Q: What does r²SCAN+rVV10 give for Cu3TaTe4 [P-43m]?
A: The cell volume (Z = 1) is 206.1 Å³ and the volume per atom is 25.76 Å³.

Task: estimate the r²SCAN+U result for Cu2TiO4 [Imma].
Answer: cell volume (28 atoms) 294.6 Å³ and volume per atom 10.52 Å³